Calculated properties

compound, space group, theory, remark, result
GeB31P32, P-43m, r²SCAN+rVV10, -, volume of the conventional unit cell (Z = 1) 757.1 Å³
Mn5Fe3, Cmmm, DFT-PBEsol, doubtful, volume of the conventional unit cell 162.4 Å³; number of atoms in the cell 16
Co8IrAg2Cu, Pm, DFT-PBEsol, -, volume of the conventional unit cell 143.2 Å³; number of atoms in the cell 12
MnNi5Sn2N2, I4/mmm, DFT-PBEsol, -, volume of the conventional unit cell 229.8 Å³; number of atoms in the cell 20
YSiSe3, P2_1/c, r²SCAN+rVV10, -, volume of the conventional unit cell 481.0 Å³; number of atoms in the cell 20
SrHfN2, P4/nmm, DFT-r2SCAN, -, volume of the conventional unit cell 133.3 Å³; number of formula units Z 2; volume per atom 16.66 Å³
LiCN, Pnma, DFT-r2SCAN, -, volume of the conventional unit cell (Z = 4) 211.0 Å³
InCu7O4, P2/m, SevenNet-l3i5 (machine-learned potential), -, volume of the conventional unit cell 165.2 Å³; number of atoms in the cell 12; volume per atom 13.76 Å³
ScTaB4, Immm, SevenNet-l3i5 (machine-learned potential), -, volume of the conventional unit cell 113.2 Å³; number of formula units Z 2
Cs2CeS2Br2, I4/mmm, r²SCAN+rVV10, -, volume of the conventional unit cell 511.0 Å³; number of formula units Z 2; volume per atom 36.50 Å³
Heusler ScPd2In, Fm-3m, PET-OMat-S (machine-learned potential), -, volume of the conventional unit cell (Z = 4) 285.8 Å³
TiSiO4, I-4, DFT-r2SCAN, -, volume of the conventional unit cell 246.0 Å³; number of atoms in the cell 12; volume per atom 20.50 Å³
InAl3As3Sb, P3m1, PET-OMat-S (machine-learned potential), -, volume of the conventional unit cell 213.1 Å³; number of formula units Z 1
AsI3, P6_3, r²SCAN+D4, -, volume of the conventional unit cell (8 atoms) 334.2 Å³
In5AsSb4, I-4m2, DFT-PBE, -, volume of the conventional unit cell 702.2 Å³; number of atoms in the cell 20
Ca2TiVO6, P2_1/c, r²SCAN+U, -, volume of the conventional unit cell (20 atoms) 219.8 Å³
YCoGe3, I4mm, DFT-r2SCAN, -, volume of the conventional unit cell (Z = 2) 174.7 Å³
Co4AsP3SeS3, R3, DFT-PBEsol, -, "volume of the conventional unit cell (hexagonal axes, 36 atoms) 480.9 Å³"
Ti2GaSi, P2_1/m, DFT-r2SCAN, -, volume of the conventional unit cell (Z = 2) 124.5 Å³
TlNbWO6, Imma, DFT-r2SCAN, -, volume of the conventional unit cell (Z = 4) 556.6 Å³
Zr3Ta2N6, R-3m, DFT-r2SCAN, -, "volume of the conventional unit cell (hexagonal axes, 33 atoms) 409.2 Å³; volume per atom 12.40 Å³"
LiZr2N3, C2/c, DFT-r2SCAN, -, volume of the conventional unit cell (24 atoms) 280.8 Å³; volume per atom 11.70 Å³
SrLaFe2O6, P4/mmm, MACE-MPA-0 (machine-learned potential), -, volume of the conventional unit cell 122.1 Å³; number of formula units Z 1; volume per atom 12.21 Å³
K2Ga3, I4/mmm, PET-OMat-S (machine-learned potential), -, volume of the conventional unit cell (Z = 4) 576.2 Å³; volume per atom 28.81 Å³
PdO2, R-3m, r²SCAN+rVV10, -, "volume of the conventional unit cell (hexagonal axes, 9 atoms) 102.6 Å³"
TiO2, R-3m, DFT-PBE, -, volume of the conventional unit cell (hexagonal axes) 445.0 Å³; number of formula units Z 6
Au3Cd, Pm-3m, optB88-vdW, -, volume of the conventional unit cell 74.23 Å³; number of formula units Z 1
PbGe9, Cm, PET-OMAD-S (machine-learned potential), -, volume of the conventional unit cell 487.6 Å³; number of atoms in the cell 20
TaAgGa2, P4/mmm, DFT-r2SCAN, -, volume of the conventional unit cell 64.23 Å³; number of formula units Z 1; volume per atom 16.06 Å³
CaSrF4, P4/nmm, PET-MAD-S 1.6+D3(BJ) (machine-learned potential), -, volume of the conventional unit cell 181.9 Å³; number of atoms in the cell 12
CsBi2, Fd-3m, r²SCAN+D3(BJ), -, volume of the conventional unit cell 916.2 Å³; number of atoms in the cell 24
ScSb3SeTe5, Cm, MACE-MPA-0+D3(BJ) (machine-learned potential), doubtful: it relaxed to a cell whose proportions differ from the given one's by over 8%, volume of the conventional unit cell 567.3 Å³; number of atoms in the cell 20